First-principles data

As<sub>2</sub>Si<sub>2</sub>TaV in P4mm, #99 | PBEsol+DMFT | coefficient of the T-linear term in the electronic heat capacity: 3.318 mJ/(mol K²)
Cs2AmS3 in C2/m | r2SCAN+rVV10 | distance to the convex hull: 117 meV per atom | cohesive energy (E<sub>coh</sub>): 3.76 eV atom⁻¹ | total density of states (TDOS) at E<sub>F</sub>: 0.38 per eV per atom | bare Sommerfeld coefficient: 5.40 mJ/(mol K²) | mass per unit volume: 5.17 g/cc | formation enthalpy with spin-orbit coupling: -1.567 eV atom⁻¹
a-Al<sub>27.3</sub>Ba<sub>8.8</sub>Si<sub>7.9</sub>O<sub>37</sub>N<sub>19</sub> | r2SCAN+rVV10 (remark: a learned potential made the glass) | phonon entropy S<sub>ph</sub> (T = 300 K): 1.94 k_B per atom | zero-point energy: 86.7 meV per atom
Au<sub>6</sub>CuPd in I4/mmm, #139 | PBEsol+DMFT | coefficient of the T-linear term in the electronic heat capacity: 5.368 mJ/(mol K²)
AsIrLaPRu in Imm2, #44 | PBEsol+DMFT | coefficient of the T-linear term in the electronic heat capacity: 4.805 mJ/(mol K²)
Ca<sub>3</sub>Nb<sub>2</sub>O<sub>9</sub>Ti in P-3m1, #164 | PBEsol+DMFT | coefficient of the T-linear term in the electronic heat capacity: 13.10 mJ/(mol K²)
AsCaP<sub>2</sub> in P-1, #2 | DFT (r2SCAN) | distance to the convex hull: 9 meV per atom | cohesive energy (E<sub>coh</sub>): 3.65 eV atom⁻¹ | total density of states (TDOS) at E<sub>F</sub>: 0.006 per eV per atom | bare Sommerfeld coefficient: 0.056 mJ/(mol K²) | mass per unit volume: 3.45 g/cc
AlCoV in I4mm, #107, on the lattice of CoFeAl | PBEsol+DMFT | coefficient of the T-linear term in the electronic heat capacity: 9.462 mJ/(mol K²)